When VAu₃ in No. 139 is calculated with MACE-MPA-0 (machine-learned potential) (remark: not the ground state), the volume of the conventional unit cell (8 atoms) is 137.4 Å³ and the volume per atom is 17.17 Å³.
When BaBi2Nb2O9 in I4/mmm is calculated with r²SCAN, the volume of the conventional unit cell (Z = 2) is 383.3 Å³.
We ran PBEsol on HfZrGe₂O₈ in No. 12 and found that its volume of the conventional unit cell is 264.7 Å³ and its number of formula units Z is 2.
When ordered CuIn₀.₂₅Ga₀.₂₅Al₀.₅S₂ in No. 38 is calculated with SevenNet-l3i5 (machine-learned potential), the volume of the conventional unit cell (32 atoms) is 623.6 Å³.
We ran BEEF-vdW on Ti₃W₅ in No. 119 and found that its volume of the conventional unit cell (16 atoms) is 258.2 Å³.
When MnFe₂Co₃ in No. 65 is calculated with r²SCAN, the volume of the conventional unit cell is 139.3 Å³ and the number of formula units Z is 2.
When ErNbO4 in I-4m2 is calculated with PBE, the volume of the conventional unit cell (12 atoms) is 178.5 Å³.
We ran r²SCAN on CuZn₂AlSe₄ in No. 6 and found that its volume of the conventional unit cell is 178.2 Å³ and its number of atoms in the cell is 8.
When AgAuS in No. 63 is calculated with PBE+D3(BJ), the volume of the conventional unit cell (Z = 4) is 236.3 Å³.
We ran r²SCAN+rVV10 on LiTh₂N₃ in No. 71 and found that its volume of the conventional unit cell is 172.7 Å³ and its number of atoms in the cell is 12.
When L12 TiCo₃ in No. 221 is calculated with MEAM (force field), the volume of the conventional unit cell (4 atoms) is 46.85 Å³.
When Lu₂O₂(CN₂) in No. 164 is calculated with HSE06, the volume of the conventional unit cell (7 atoms) is 92.47 Å³.